compound; space group; case; theory; remark; result; lab value
NbSiP; P4/nmm; (100) surface, ending in half a plane of NbSiP over NbSiP; DFT (r2SCAN); -; work function φ 4.75 eV; -
SrZnIn; P63/mmc, no. 194; -; DFT (r2SCAN); -; "absorptive part of the interband relative permittivity at 0.5 eV 20; absorptive part of the interband relative permittivity at 0.75 eV 15; absorptive part of the interband relative permittivity at 1 eV 23; absorptive part of the interband relative permittivity at 1.25 eV 25; absorptive part of the interband relative permittivity at 1.5 eV 20; absorptive part of the interband relative permittivity at 2 eV 11"; -
La2YSbO7; Imma, no. 74; -; DFT (r2SCAN); -; "La phonon band center 130 1/cm; Y phonon band center 196 1/cm; Sb phonon band center 238 1/cm; O phonon band center 399 1/cm"; -
NbCoSi(013) surface; Pnma, no. 62; NM calculation; DFT (r2SCAN); -; work function φ 4.37 eV; -
Heusler FeCo2Ga; -; 3 GPa; DFT (PBEsol); -; "lattice parameter a 5.635 angstrom; crystal density 9.037 g/cm3; average nearest-neighbor distance 2.440 angstrom; minimum first-shell coordination distance d_min of Fe 2.440 angstrom; maximum first-shell bond length around iron 2.440 angstrom; ΔV/V_0 -1.321 %"; FeCo2Ga (L2_1, Fm-3m) at ambient pressure: a = 5.737 Å
CaB6; Pm-3m, no. 221; -; r2SCAN + SOC; The undoped crystal's own electrons and holes change the coefficient by 10 μV/K or more up to 10²⁰ per cm³ at 300 K, up to 10²⁰ at 600 K and up to 10²⁰ at 900 K, and the second set's often at heavier doping and lower temperature too. Those values hang on the overlap, and on giving electrons and holes the same relaxation time. r2SCAN can close a real gap. HSE06 gives these bands a gap of 0.37 eV; "thermoelectric power of the undoped crystal at 300 K 17 μV/K; thermoelectric power of the undoped crystal at 600 K 18 μV/K; thermoelectric power of the undoped crystal at 900 K 16 μV/K"; -
InAlN2; C2/m; -; DFT (r2SCAN); -; effective mass of electrons 0.21 m_e; -
Cu2SiSe3; Cc, no. 9; -; AMSET without the carriers' screening of phonons (r2SCAN's bands fitted to HSE06's, with spin-orbit coupling); -; "p-type carrier mobility at 600 K computed with AMSET 34 cm² V⁻¹ s⁻¹; AMSET-calculated p-type power factor maximized over carrier concentration at 600 K 23.1 μW/(cm K²); Seebeck coefficient calculated with AMSET at 600 K and a hole concentration of 10¹⁹ cm⁻³ 441 μV/K; peak p-type ZT at 600 K with an assumed lattice thermal conductivity 0.84; AMSET hole mobility along the second-best axis at 600 K 17 cm² V⁻¹ s⁻¹; polar optical phonon scattering rate of holes in the pure crystal at 600 K 56.7 per ps"; -
KNaO; P4/nmm, no. 129; -; DFT (r2SCAN); -; "orientation-averaged phonon thermal conductivity at 300 K 2.431 W/(m K); in-plane (⊥ c) lattice thermal conductivity at 300 K 2.750 W/(m K); c-axis lattice thermal conductivity at 300 K 1.792 W/(m K); isotopically pure lattice thermal conductivity κ_pure at 300 K, averaged over x, y and z 2.433 W/(m K)"; -
SrRhGa4Ge2; P4/mmm, no. 123; -; DFT (r2SCAN); -; "L* 80; CIELAB a* (+ red, − green) -1; color parameter b* 3; colour coordinate C* (CIELAB) 3"; -
FeNi14Sb; P4/mmm, no. 123; -; DFT (r2SCAN); -; computed E_g (with SOC) 0.00 eV; -
LaTiO3; R-3c; -; r2SCAN+U shifted to the HSE06 gap; -; "long-wavelength refractive index 2.29; ε_inf 5.24; n(589 nm) 2.49; birefringence in the long-wavelength limit 0.071; optical anisotropy Δn (589 nm) 0.150; optical absorption edge at 1 μm⁻¹ (direct transitions only) 2.43 eV"; -